DFT results

crystal  symmetry  case  method  result
Mg2ZnO3  P-3m1  at 600 K  r2SCAN  frequency at 50% cumulative lattice thermal conductivity for 100 nm grains 210 1/cm; frequency at 90% cumulative lattice thermal conductivity for 100 nm grains 424 1/cm
Mg2InSbO6  R3  -  r2SCAN  volume per atom 11.2 Å^3/atom
K2CuNbSe4  Fddd  -  r²SCAN+rVV10 and r²SCAN  dimensionless Fröhlich coupling strength for electrons 3.13; electron polaron stabilization energy 54 meV; hole Fröhlich parameter α_h 3.75; hole-polaron binding energy E_b 65 meV; mean energy of the longitudinal polar phonons 17 meV
Sr2ScPd3As4  P-4m2  -  r2SCAN  unscreened Drude plasma energy 3.00 eV; lowest principal unscreened plasma frequency 1.19 eV; lowest plasmon excitation energy 14.65 eV; solar absorptance α_s (opaque) 55 %; daylight transmission at 10 nm thickness 43 %; hyperbolic window width 0.00 eV